Calculated properties

## Ga₃RuZr₃ [C2/m]
DFT-r2SCAN results
nearest neighbours (Ru–Ga): 2.42 Å
nearest neighbours (Ga–Ga): 2.48 Å
nearest neighbours (Zr–Ga): 2.80 Å

## RbPbCrCl6 [P312]
DFT-HSE06 results
calculated least direct gap: 3.47 eV
calculated band gap with spin-orbit coupling: 3.40 eV

## CuReV₂As₂ [Imma]
DFT-HSE06 results
calculated band gap: 0.00 eV

## ZnAu₂LaSi [I4̄m2]
DFT-r2SCAN results
plasma frequency: 4.77 eV
rms Fermi velocity: 6.77 ×10⁵ m/s
resistivity times mean free path: 15.4 ×10⁻¹⁶ Ω m²
lowest plasma frequency: 3.93 eV
highest plasma frequency: 5.14 eV
resistivity times mean free path along best axis: 13.1 ×10⁻¹⁶ Ω m²

## Al₇Nb₆ [R3̄m]
DFT-r2SCAN results
mean interband ε2 from 800 to 2500 nm: 42

## As₂S₂Te [R3m]
r²SCAN+rVV10 results
density: 5.000 g/cm³
mean distance to the nearest neighbour: 2.645 Å
lattice constant a: 3.763 Å
lattice constant c: 27.75 Å
mean distance from the As site to its 6 nearest neighbours: 2.674 Å

## InRhZr₆ [R3̄]
DFT-r2SCAN results
width of hyperbolic range: 0.00 eV
mean interband ε2 from 800 to 2500 nm: 49

## Zn3Ga2Cr12S24 [I-4m2]
DFT-r2SCAN results
highest phonon frequency: 399 cm-1
mean phonon frequency: 252 cm-1
Debye temperature of the mean phonon frequency: 483 K
widest phonon gap: 0 cm-1
zero point energy: 46.8 meV/atom
isochoric specific heat at 298 K: 0.518 J/(g K)

## HfZrTi2P2 [I4mm]
DFT-r2SCAN results
width of the hyperbolic range of photon energy: 0.00 eV
chroma C*: 3
lightness L*: 77.3
redness a*: 2
yellowness b*: 3
least plasma energy over polarisations: 2.12 eV

## BaSi2P2 [P42mc], Se on P's site
r²SCAN with HSE06 band edges results
transition level above valence band (+1/0): 1.30 eV
transition level below conduction band (+1/0): 0.04 eV

## magnesium tellurite molybdate [P2₁2₁2], antimony atom occupying a tellurium lattice site (Sb_Te), in the growth that favours it most
r²SCAN+rVV10 with HSE06 band edges results
remark: further charges may be stable
formation energy with Fermi level in mid gap: 1.57 eV

## CoCs₂I₅ [I4mm]
r²SCAN+U+rVV10 results
energy above hull: 97 meV/atom
density: 4.44 g/cm³
formation energy with spin-orbit coupling: -0.940 eV/atom

## Ag₅TmBa₂S₆ [C2/m]
r²SCAN shifted to the HSE06 gap results
refractive index at long wavelengths: 2.50
electronic permittivity: 6.24
refractive index at 589 nm: 2.68
birefringence at long wavelengths: 0.099
birefringence at 589 nm: 0.108
onset of direct absorption at 1 per μm: 2.53 eV

## HfRaF₆ [R3̄m]
DFT-r2SCAN results
energy above hull: 0.0 meV/atom
cohesive energy: 5.78 eV/atom
density: 6.63 g/cm³
formation energy with spin-orbit coupling: -4.137 eV/atom

## WCrO₄ [Cmmm]
r²SCAN+U results
magnon bandwidth: 140 meV

## InSiS₃ [P3̄1m], antimony atom occupying a silicon lattice site (Sb_Si), 1 in 6
rSCAN results
net spin moment of the cell: 0.967 μB
largest spin moment on one atom: 0.148 μB

## CuAl2-type NiTa₂(211), no spin
DFT-r2SCAN results
work function: 4.45 eV

## MnAlBSnO₆ [R3]
DFT-HSE06 results
hole mass (harmonic mean over directions): 2.567 m_e
largest spin moment on one atom: 4.552 μB

## SnCa₃F₂ [Pnma]
DFT-r2SCAN results
volume: 22.9 Å³/atom

## SnCoMg₃₀O₃₂ [P4/mmm]
r²SCAN+U results
mean Bader charge (Mg): 1.74 e
mean Bader charge (Co): 1.30 e
mean Bader charge (Sn): 1.38 e
mean Bader charge (O): -1.72 e

## CuNi₂Cr [P4/mmm]
DFT-r2SCAN results
colour CIELAB (L*): 84
colour CIELAB (a*): 2
colour CIELAB (b*): 1
colour CIELAB (C*): 2

## AgK₂CsS₂ [Pnnm]
r²SCAN+rVV10 shifted to the HSE06 gap results
refractive index at long wavelengths: 1.95
electronic permittivity: 3.80
refractive index at 589 nm: 2.03
birefringence at long wavelengths: 0.155
birefringence at 589 nm: 0.187
Abbe number: 15

## Mn₂CaO₅ [Pmmn], +3% uniaxial strain along [001]
AM05 results
net magnetic moment: 0.00 μB/atom

## SnAl₂S₄(011) [Cccm], terminated by 2 S over Al
DFT-r2SCAN results
tensile surface stress averaged over directions: 0.3 N/m